Simulation summary

MACE-MPA-0 (machine-learned potential) predicts that rhombohedral Ti8C5 (space group R-3m, No. 166) has a cell volume (hexagonal axes, 39 atoms) of 482.7 Å³.

SOGGA predicts that orthorhombic ScInGe (space group Cmcm, No. 63) has a unit-cell volume (Z = 4) of 239.3 Å³.

r2SCAN gives rhombohedral HfTi2Cr2N5 (space group R-3m, No. 166) (remark: not the ground state) a conventional cell volume (hexagonal axes) of 291.0 Å³ and a number of atoms in the cell of 30.

PBEsol+SOC predicts that rhombohedral Pt6Ga8Si (space group R-3, No. 148) has a unit cell volume (hexagonal axes) of 724.7 Å³ and a number of atoms in the cell of 45.

HSE06 gives orthorhombic CaLaSi2 (space group Pmc2_1, No. 26) a unit cell volume (8 atoms) of 196.9 Å³.

r2SCAN gives Al4NPAs2 (space group I-4) a conventional cell volume of 292.8 Å³ and a number of atoms in the cell of 16.

r2SCAN predicts that hexagonal K2ReH9 (space group P-62m, No. 189) has a unit cell volume (36 atoms) of 431.6 Å³.

r2SCAN predicts that rhombohedral HfNiAs (space group R3m, No. 160) has a unit cell volume (hexagonal axes, Z = 12) of 564.5 Å³.

r2SCAN predicts that trigonal Ge3Te2Se (space group P-3m1, No. 164) has a volume of the conventional unit cell of 149.9 Å³ and a number of atoms in the cell of 6.

SevenNet-l3i5 (machine-learned potential) predicts that cubic Pd3Sn7 (space group Im-3m, No. 229) has a cell volume (40 atoms) of 921.3 Å³.

r²SCANh gives Li15AgTa16O48 (space group P-1) a conventional cell volume (80 atoms) of 900.0 Å³.

PBE gives trigonal AlGaSb2 (space group P3m1, No. 156) a volume of the conventional unit cell (4 atoms) of 120.0 Å³ and a volume per atom of 30.00 Å³.